Calculated properties

When orthorhombic Zn3ZrS5 (space group No. 31) is calculated with r2SCAN+rVV10, the calculated E_g^dir is 1.11 eV. We ran r²SCAN on hexagonal Ta4InC2S (space group No. 187) and found that its DOS(E_F) (with SOC) is 0.33 per eV per atom. We ran HSE06+SOC on holes in the valence band of rhombohedral AlSiS (space group No. 166) and found that its maximum S²σ/τ at 300 K is 10 ×10¹⁰ W/(m K² s), its maximum S²σ/τ at 600 K is 21 ×10¹⁰ W/(m K² s) and its maximum S²σ/τ at 900 K is 31 ×10¹⁰ W/(m K² s). We ran GGA-PBEsol on wurtzite BeTe and found that its E − E_ZB is 4.91 meV atom⁻¹. When rhombohedral Bi2Te3 (space group R-3m) is calculated with r2SCAN+SOC (remark: The undoped crystal's own electrons and holes change the coefficient by 10 μV/K or more up to 10¹⁹ per cm³ at 300 K, up to 10²⁰ at 600 K and up to 10²⁰ at 900 K, and the second set's often at heavier doping and lower temperature too. Those values hang on the gap, and on giving electrons and holes the same relaxation time. r2SCAN usually makes a gap too narrow. HSE06 gives these bands a gap of 0.09 eV), the intrinsic thermopower at 300 K is 33 uV/K and the intrinsic thermopower at 600 K is 13 uV/K. We ran r2SCAN+rVV10 with HSE06 band edges on SrNiF6(11-20) (R-3m) on top of TeO2(101) (P4_12_12) and found that its E_v(SrNiF6) - E_v(TeO2) is -1.69 eV and its E_c(SrNiF6) - E_c(TeO2) is -1.98 eV. When tetragonal Sr2Bi (space group No. 139) is calculated with r2SCAN+rVV10, the pressure derivative of the highest mode frequency is 3.1 cm-1/GPa, the Grüneisen parameter γ_i of the highest-wavenumber mode is 0.60, the minimum mode Grüneisen parameter γ_min (ω ≥ 50 cm-1) is 0.6 and the B_0 is 27 GPa. When the (21-31) surface of hexagonal ScFe3Si2 (space group No. 191) is calculated with r²SCAN, the workfunction is 4.06 eV.